Calculated properties

Task: estimate the r2SCAN result for Ca2Au2Al (C2/m).
Answer: reflectivity for light of wavelength 450 nm 57 %, reflectivity for light of wavelength 550 nm 64 %, reflectivity for light of wavelength 633 nm 67 % and reflectivity for light of wavelength 650 nm 68 %

Task: estimate the r2SCAN result for CaYIrPd (F-43m).
Answer: reflectivity for light of wavelength 450 nm 47 %, reflectivity for light of wavelength 550 nm 61 %, reflectivity for light of wavelength 633 nm 66 % and reflectivity for light of wavelength 650 nm 66 %

Q: What does r2SCAN give for TiCoGe (P-62m)?
A: The reflectivity for light of wavelength 450 nm is 58 %, the reflectivity for light of wavelength 550 nm is 56 %, the reflectivity for light of wavelength 633 nm is 55 % and the reflectivity for light of wavelength 650 nm is 54 %.

Task: estimate the r2SCAN result for Mg2AgAu3 (C2/m).
Answer: reflectivity for light of wavelength 450 nm 66 %, reflectivity for light of wavelength 550 nm 70 %, reflectivity for light of wavelength 633 nm 76 % and reflectivity for light of wavelength 650 nm 76 %

Q: What does r2SCAN give for MoIn4 (Im-3m)?
A: The reflectivity for light of wavelength 450 nm is 47 %, the reflectivity for light of wavelength 550 nm is 51 %, the reflectivity for light of wavelength 633 nm is 48 % and the reflectivity for light of wavelength 650 nm is 47 %.

Q: What does r2SCAN give for CaY2CBi (P4/mmm)?
A: The reflectivity for light of wavelength 450 nm is 35 %, the reflectivity for light of wavelength 550 nm is 31 %, the reflectivity for light of wavelength 633 nm is 31 % and the reflectivity for light of wavelength 650 nm is 32 %.

Q: What does r2SCAN give for CaLaZnAl (F-43m)?
A: The reflectivity for light of wavelength 450 nm is 69 %, the reflectivity for light of wavelength 550 nm is 65 %, the reflectivity for light of wavelength 633 nm is 58 % and the reflectivity for light of wavelength 650 nm is 57 %.

Task: estimate the r2SCAN result for LaNi5Cu7 (Imm2).
Answer: reflectivity for light of wavelength 450 nm 55 %, reflectivity for light of wavelength 550 nm 56 %, reflectivity for light of wavelength 633 nm 58 % and reflectivity for light of wavelength 650 nm 58 %

Task: estimate the r2SCAN result for TiFeNiSn (F-43m).
Answer: reflectivity for light of wavelength 450 nm 50 %, reflectivity for light of wavelength 550 nm 48 %, reflectivity for light of wavelength 633 nm 48 % and reflectivity for light of wavelength 650 nm 47 %

Q: What does r2SCAN give for SrMg7Ag5 (Imm2)?
A: The reflectivity for light of wavelength 450 nm is 70 %, the reflectivity for light of wavelength 550 nm is 81 %, the reflectivity for light of wavelength 633 nm is 86 % and the reflectivity for light of wavelength 650 nm is 87 %.

Task: estimate the r2SCAN result for TiTa5Mn6 (Cmmm).
Answer: reflectivity for light of wavelength 450 nm 61 %, reflectivity for light of wavelength 550 nm 59 %, reflectivity for light of wavelength 633 nm 58 % and reflectivity for light of wavelength 650 nm 57 %

Task: estimate the r2SCAN result for Ba3Au2 (R-3c).
Answer: reflectivity for light of wavelength 450 nm 59 %, reflectivity for light of wavelength 550 nm 62 %, reflectivity for light of wavelength 633 nm 67 % and reflectivity for light of wavelength 650 nm 68 %

Task: estimate the r2SCAN result for MnFeNiSi (F-43m).
Answer: reflectivity for light of wavelength 450 nm 42 %, reflectivity for light of wavelength 550 nm 50 %, reflectivity for light of wavelength 633 nm 53 % and reflectivity for light of wavelength 650 nm 52 %

Q: What does r2SCAN give for HoAsSe (Pnma)?
A: The reflectivity for light of wavelength 450 nm is 33 %, the reflectivity for light of wavelength 550 nm is 45 %, the reflectivity for light of wavelength 633 nm is 49 % and the reflectivity for light of wavelength 650 nm is 49 %.

Task: estimate the r2SCAN result for Ca6PdZn5 (Cmmm).
Answer: reflectivity for light of wavelength 450 nm 47 %, reflectivity for light of wavelength 550 nm 46 %, reflectivity for light of wavelength 633 nm 60 % and reflectivity for light of wavelength 650 nm 65 %

Q: What does r2SCAN give for HfZr4Zn3 (P4/mmm)?
A: The reflectivity for light of wavelength 450 nm is 52 %, the reflectivity for light of wavelength 550 nm is 55 %, the reflectivity for light of wavelength 633 nm is 56 % and the reflectivity for light of wavelength 650 nm is 56 %.